Computed values

crystal, space group, functional, result
VO(SO4)·6H2O, P-1, HSE06 hybrid DFT, sizes of the largest moments within atomic spheres (V) 0.72 μB; sizes of the largest moments within atomic spheres (O) 0.12 μB
Ti2VIr, "Ama2, no. 40", r2SCAN meta-GGA, mean Bader charge (Ti) 1.11 e; mean Bader charge (V) 0.53 e; mean Bader charge (Ir) -2.74 e